Computed values

We ran r2SCAN meta-GGA on Ti3Ge (space group Pm-3n, no. 223) and found that its volume scaling exponent of the magnetic moment is 1.51 and its bulk modulus (K) is 129 GPa.
When p-type carriers in BaYAgS3 (space group Cmcm, no. 63) is calculated with HSE06 + spin-orbit coupling, the thermopower at 900 K for a doping level of 1e+18 cm⁻³ is 701 μV/K, the thermopower at 900 K for a doping level of 1e+19 cm⁻³ is 504 μV/K, the thermopower at 900 K for a doping level of 1e+20 cm⁻³ is 311 μV/K and the thermopower at 900 K for a doping level of 1e+21 cm⁻³ is 142 μV/K.
We ran r2SCAN meta-GGA on Ac3UO6Cl3 (space group P6_3/m, no. 176) and found that its formation energy relative to the convex hull is 0.0 meV atom⁻¹, its crystal binding energy relative to isolated atoms is 6.35 eV per atom, its mass per unit volume is 7.76 g/cm³ and its energy of formation including the spin-orbit interaction is -3.523 eV per atom.
We ran r²SCAN with HSE06 band edges on interstitial Ga in wolframite-type GaTaO4 (space group P2/c) (remark: further charges may be stable) and found that its ZPL (h⁺ capture at q = +2) is 4.20 eV, its reorganization energy for hole capture by the q = +2 defect is 1.10 eV, its ⟨ħω⟩ (h⁺ capture, initial q = +2) is 69 meV, its Huang–Rhys factor S (lower bound, hole capture, q = +2) is 15.9, its classical barrier ΔE_b for non-radiative hole capture in the +2 charge state is 2.19 eV and its peak photon energy emitted if hole capture by the +2 charge state is radiative is 3.10 eV.